| Crystal | Space group | System | Method | Result |
|---|---|---|---|---|
| Cs2ZnO2 | Ibam | - | DFT (r2SCAN) | lowest optical phonon at the zone centre (negative if imaginary) 31.99 cm⁻¹; mean electronic relative permittivity 3.533; long-wavelength refractive index (mean over directions) 1.879 |
| ordered CdSe0.5Te0.5 | P3m1 | - | r2SCAN+D3(BJ) | lowest optical phonon at the zone centre (negative if imaginary) 28.73 cm⁻¹ |
| ZnCd2Se3 | P3m1 | - | DFT (r2SCAN) | lowest optical phonon at the zone centre (negative if imaginary) 22.91 cm⁻¹ |
| Lu2S3 | Pnma | - | PET-OMat-S+D3(BJ) (machine-learned potential) | lowest optical phonon at the zone centre (negative if imaginary) 48.84 cm⁻¹ |
| InGa3Al2N6 | Cm | - | PET-OMAD-S (machine-learned potential) | lowest optical phonon at the zone centre (negative if imaginary) 92.15 cm⁻¹ |
| TiIr2Cu | P4/mmm | - | DFT-PBEsol | lowest optical phonon at the zone centre (negative if imaginary) 121.8 cm⁻¹; resistivity from phonons at 300 K (in the basal plane) 20.46 μΩ cm; resistivity from phonons at 300 K (along c) 37.67 μΩ cm; electron-phonon coupling constant λ 0.375; electrons' mean free path at 300 K 4.936 nm |
| LaLuCu2O2Te2 | P4mm | - | DFT-PBEsol | lowest optical phonon at the zone centre (negative if imaginary) 43.84 cm⁻¹ |
| Cs2La2SSe3 | P3m1 | - | r2SCAN+D3(BJ) | lowest optical phonon at the zone centre (negative if imaginary) 33.00 cm⁻¹; mean electronic relative permittivity 4.754; long-wavelength refractive index (mean over directions) 2.180; birefringence (extraordinary less ordinary index) -0.178 |
| HfTeH2 | R3m | - | hybrid DFT (HSE06) | lowest optical phonon at the zone centre (negative if imaginary) 140.5 cm⁻¹ |
| Pd4Ag | R-3m | - | EAM (force field) | lowest optical phonon at the zone centre (negative if imaginary) 47.71 cm⁻¹ |
| Ba2OS | R-3m | - | PET-OMat-S (machine-learned potential) | lowest optical phonon at the zone centre (negative if imaginary) 62.05 cm⁻¹ |
| W3VSe4Te4 | Pmm2 | - | rVV10 | lowest optical phonon at the zone centre (negative if imaginary) 19.68 cm⁻¹ |
| ditungsten nitride | R-3m | under an applied pressure of 8 GPa | HISS+SOC | lowest optical phonon at the zone centre (negative if imaginary) 102.2 cm⁻¹ |
| perovskite bismuth indate | Pna21 | (001) biaxial strain, ε = +2.4% | DFT-PBEsol | lowest optical phonon at the zone centre (negative if imaginary) 61.76 cm⁻¹; mean electronic relative permittivity 6.339; long-wavelength refractive index (mean over directions) 2.518 |
| KTlS5 | Cm | - | MACE-MPA-0 (machine-learned potential) | lowest optical phonon at the zone centre (negative if imaginary) 39.14 cm⁻¹ |
| NbZn2Ga | P4/mmm | -2.25% uniaxial strain along [100] | DFT-PBEsol | lowest optical phonon at the zone centre (negative if imaginary) 146.8 cm⁻¹ |
| SbRh3 | Pm-3m | +2.4% biaxial strain in the (001) plane, other dimensions held | DFT-PBEsol | lowest optical phonon at the zone centre (negative if imaginary) 99.06 cm⁻¹ |
| Ag2CdSnTe3Se | Cm | - | DFT-PBEsol | lowest optical phonon at the zone centre (negative if imaginary) 27.39 cm⁻¹ |
| TaNbCo | Fmmm | - | DFT-PBEsol | lowest optical phonon at the zone centre (negative if imaginary) 111.3 cm⁻¹; electron-phonon coupling constant λ 0.454; electrons' mean free path at 300 K 3.426 nm |
| Cu2ZnSnSe3S | Cm | - | DFT (r2SCAN) | lowest optical phonon at the zone centre (negative if imaginary) 61.39 cm⁻¹ |
| InAl4P4Sb | R3m | uniaxial [11-20] strain of +3%, laterally clamped | DFT-PBEsol | lowest optical phonon at the zone centre (negative if imaginary) 40.32 cm⁻¹ |
| TePI | P3m1 | - | r2SCAN+D3(BJ) | lowest optical phonon at the zone centre (negative if imaginary) 78.82 cm⁻¹ |
| CdHgZn2S4 | Cm | - | DFT-PBEsol | lowest optical phonon at the zone centre (negative if imaginary) 28.98 cm⁻¹ |
| HfPdCu | I4mm | - | PET-MAD-S 1.6 (machine-learned potential) | lowest optical phonon at the zone centre (negative if imaginary) 134.8 cm⁻¹ |